tetragonal intermetallic HfTiCu3 (space group P4/nmm)
functional: DFT-r2SCAN
V/N: 15 Å3/atom

tetragonal intermetallic Ti8Fe3Ni (space group P422), at the lattice parameters of Zr8Fe3Ni
functional: DFT-PBEsol
wavenumber of the lowest-lying optical phonon at the Brillouin zone centre (negative if imaginary): 59.42 1/cm

trigonal chromium gallium oxide CrGa2O4 (space group P-3m1)
functional: PBEsol+DMFT
highest long-lived on-site d-electron moment in the paramagnetic (PM) phase: 3.002 Bohr magnetons
largest instantaneous d-electron local moment: 3.108 Bohr magnetons

rhombohedral Ga3InSe2Te2 (space group R3m), (0001) in-plane biaxial strain of +1%, no out-of-plane cell relaxation
functional: DD-r2SCANH+SOC
theoretical energy gap: 0.9 eV

Mg0.75Zn0.25S/ZnSe0.8125S0.1875 interface, strained to Mg0.75Zn0.25S (001)
functional: HSE06+SOC
conduction band step from Mg0.75Zn0.25S to ZnSe0.8125S0.1875: -0.336 eV
valence band step from ZnSe0.8125S0.1875 to Mg0.75Zn0.25S: -1.331 eV
theoretical energy gap of Mg0.75Zn0.25S: 4.131 eV
theoretical energy gap of ZnSe0.8125S0.1875: 2.464 eV

rhombohedral magnesium gallium sulfide Mg3Ga2S6 (space group R3), conduction-band electrons
functional: HSE06+SOC
thermoelectric power at 300 K and a carrier density of 1e+18 cm⁻³: -357 uV/K
thermoelectric power at 300 K and a carrier density of 1e+19 cm⁻³: -172 uV/K
thermoelectric power at 300 K and a carrier density of 1e+20 cm⁻³: -51 uV/K

orthorhombic thulium silver hafnium sulfide TmAgHfS4 (space group Imma)
functional: r2SCAN shifted to the HSE06 gap
refractive index along the a axis at 589 nm: 2.88
b-axis refractive index at 589 nm: 2.88
RI at 589 nm (along c): 2.87

ScNi6P4 (space group P-6m2)
functional: DFT-r2SCAN
interband part of Im ε(ω) at a photon energy of 3 eV: 14
interband part of Im ε(ω) at a photon energy of 5 eV: 8.1

tetragonal As4Cd2SiSn(1 1 0) (space group I-4), terminated by As over CdSn, from the bulk band edges
functional: r2SCAN+rVV10
surface ionization energy: 5.1 eV

orthorhombic magnesium germanide MgGe (space group Cmcm)
functional: DFT-r2SCAN
net transport spin polarization along the majority-spin direction: 0.00 %
minimum plasma energy ħω_p over all directions: 2.18 eV
maximum directional plasma frequency ωp,max: 5.82 eV
ρ × λ: 31.4 10⁻¹⁶ Ω m²
product of bulk resistivity and mean free path along the most favourable axis: 15.3 10⁻¹⁶ Ω m²
resistivity scaling figure of merit ρ0 × λ (worst axis): 68.0 10⁻¹⁶ Ω m²

monoclinic strontium bismuth aluminum oxide Sr3BiAlO6 (space group P2_1/c), at T = 300 K
functional: DFT-r2SCAN
frequency at which the normalised accumulated lattice thermal conductivity for 100 nm crystallites reaches 50%: 67 1/cm
frequency at which the normalised accumulated lattice thermal conductivity for 100 nm crystallites reaches 90%: 469 1/cm

hexagonal Na3Sb
functional: HSE06+SOC
undoped Seebeck coefficient at 600 K: -567 uV/K
undoped Seebeck coefficient at 900 K: -388 uV/K